Simulation summary

r2SCAN+rVV10 run on Mn2FeSn (space group F-43m) finished: V/N = 14.7 Å³ per atom
r2SCAN with HSE06 band edges run on monoclinic BaHf(PO4)2 (space group C2/m, no. 12), chlorine substituting for oxygen (Cl_O), Wyckoff 4i, x = 0.31, y = 0, z = 0.9, growth conditions giving the defect its lowest formation energy finished: formation energy with the Fermi level at midgap = 1.07 eV
r2SCAN+D3(BJ) run on rhombohedral MgY2Te4 (space group R-3m, no. 166) finished: elastic stiffness c13 = 13.41 GPa, elastic stiffness c33 = 44.00 GPa, elastic stiffness c44 = 12.45 GPa, VRH Poisson's ratio = 0.246
rVV10 run on monoclinic In3Ga3S2Te4 (space group Cm, no. 8), lead substituting for gallium (Pb_Ga) (site 2 of 3), 1 out of 9 finished: substitution energy = 0.63 eV
HSE06+SOC run on orthorhombic NbSbO4 (space group Pnna, no. 52), electron transport finished: Seebeck coefficient S at T = 900 K and doping concentration 1e+18 cm⁻³ = -765 μV/K, Seebeck coefficient S at T = 900 K and doping concentration 1e+19 cm⁻³ = -567 μV/K, Seebeck coefficient S at T = 900 K and doping concentration 1e+20 cm⁻³ = -369 μV/K, Seebeck coefficient S at T = 900 K and doping concentration 1e+21 cm⁻³ = -184 μV/K
r2SCAN run on SrLa8Co4 (space group I4/m) finished: ħω_p = 2.21 eV, Fermi velocity v_F (rms) = 2.57 ×10⁵ m/s, bulk resistivity × electron mean free path = 28.4 ×10⁻¹⁶ Ω m², lowest Drude plasma frequency = 1.88 eV, largest intraband plasma frequency = 2.76 eV, ρλ along the most favorable axis = 18.6 ×10⁻¹⁶ Ω m²
PET-OMat-S (machine-learned potential) run on tetragonal Sc5Co4Cu (space group P4/mmm, no. 123) (remark: without LO-TO splitting) finished: highest-frequency Γ mode without LO–TO splitting = 303 cm-1
r2SCAN run on tetragonal NbPd15Zn4 (space group P4/mmm, no. 123) finished: ħω_p = 3.36 eV, Fermi velocity v_F (rms) = 2.63 ×10⁵ m/s, bulk resistivity × electron mean free path = 14.3 ×10⁻¹⁶ Ω m², lowest Drude plasma frequency = 1.99 eV, largest intraband plasma frequency = 3.87 eV, ρλ along the most favorable axis = 11.2 ×10⁻¹⁶ Ω m²
r2SCAN run on tetragonal MgBePo2 (space group P-4m2, no. 115) finished: B_0 = 40 GPa
r2SCAN run on tetragonal Ti3NbRh2 (space group P4/mmm, no. 123) finished: B_0 = 179 GPa
DD-RSH-CAM run on rhombohedral GaAlO3 (space group R32, no. 155), magnesium substituting for gallium (Mg_Ga) (remark: further charges may be stable) finished: full width at half maximum of the emission band at 300 K for electron capture at charge 0 = 0.85 eV
HSE06 run on trigonal RbCsZn2P2 (space group P-3m1, no. 164) finished: electron effective mass m* = 0.39 m_e